Simulation summary

r2SCAN+rVV10 predicts that the (001) surface of Cs2TlBr5 [Pnma] (ending in CsBr3 over Tl) has a surface energy of 0.2 J/m2. r2SCAN predicts that the (110) In₂TiSe₅ surface [No. 12] has a surface energy of 0.2 J/m2.